DFT results

- Hf2Ti3Ge4 in P21/c, no. 14: DFT-r2SCAN EFG tensor eigenvalue Vzz for Hf 7.36 ×10²¹ V/m², electric field gradient asymmetry η at the hafnium nucleus 0.28, magnitude of CQ(Hf) 600 MHz, max. NQR freq. (Hf) 127 MHz
- ZrNb3V8 in P3m1, no. 156: DFT-r2SCAN ε2 at 0.5 eV excluding the intraband (Drude) term 88, ε2 at 0.75 eV excluding the intraband (Drude) term 59, ε2 at 1 eV excluding the intraband (Drude) term 53, ε2 at 1.25 eV excluding the intraband (Drude) term 45, ε2 at 1.5 eV excluding the intraband (Drude) term 43, ε2 at 2 eV excluding the intraband (Drude) term 37
- Sc6MnSb2 in P-62m, no. 189: DFT-r2SCAN per-atom electron population of the occupied Sb(5p) states 4.1, band center ε_5p − EF of occupied Sb states -3.45 eV
- GeSbS in P2221, no. 17: r2SCAN+rVV10 shear elastic modulus 17 GPa, Young's modulus (Y) 42 GPa
- LiNbWO6 (001) surface in P-421m, no. 113: DFT-r2SCAN surface ionization potential 6.76 eV
- NiMnS4 in C2/m, no. 12: r2SCAN+rVV10 1D u_rms(Ni) at 298 K 0.086 Å, 1D u_rms(Mn) at 298 K 0.090 Å, 1D u_rms(S) at 298 K 0.094 Å
- C14H14CoN2O4 in P-1, no. 2: r2SCAN+rVV10 C44 21.6 GPa, C55 12.1 GPa, C66 12.5 GPa, C14 1.8 GPa, C15 -0.2 GPa, C16 0.2 GPa
- a-Y–O (40 at.% Y and 60 at.% O), nitrogen interstitial (N_{i}): DFT-HSE06 (remark: this method failed its lab check; a learned potential made the glass) standard deviation of the (+1/0) trap level above EV among sites 0.36 eV, standard deviation of the (0/-1) trap level above EV among sites 0.29 eV, standard deviation of the (-1/-2) trap level above EV among sites 0.07 eV, standard deviation of the (-2/-3) trap level above EV among sites 0.32 eV, standard deviation of the (+1/-1) trap level above EV among sites 0.28 eV, standard deviation of the (-1/-3) trap level above EV among sites 0.19 eV